crystal, symmetry, functional, result
Y4Rh7Ga6, Im-3m, DFT (r2SCAN), unit cell volume 587.5 Å³; number of atoms in the cell 34
As2Sb2TiZr3, P-6m2, DFT (PBEsol), cell volume 334.9 Å³; number of atoms in the cell 16; volume per atom 20.93 Å³
AlPd2Y, Fm-3m, DFT (r2SCAN), volume of the unit cell 286.1 Å³; number of formula units Z 4
GaHf3Ru2, P4/mmm, DFT (r2SCAN), cell volume V (Z = 1) 103.8 Å³
AuTl3, Pm-3n, DFT (PBEsol), unit cell volume (Z = 2) 203.8 Å³
Cr2O4Si, Fddd, BLYP, volume of the unit cell 665.8 Å³; number of formula units Z 8
ZnSnO3, R32, DFT (PBE), conventional cell volume (hexagonal axes) 357.0 Å³; number of formula units Z 6
Na2NbO6Ta, R3, DFT (r2SCAN), cell volume (hexagonal axes) 384.3 Å³; number of atoms in the cell 30
CuMo, R-3m, DFT (PBEsol), unit cell volume (hexagonal axes) 82.91 Å³; number of formula units Z 3; volume per atom 13.82 Å³
alpha-AgGaO2, R-3m, PET-OMAD-S (machine-learned potential), unit cell volume (hexagonal axes) 143.2 Å³; number of formula units Z 3
Ca6ZrO8, Fm-3m, hybrid DFT (HSE06), cell volume (Z = 4) 870.0 Å³; volume per atom 14.50 Å³
B2LaNi2Ru, Cccm, DFT (r2SCAN), unit cell volume (Z = 4) 293.3 Å³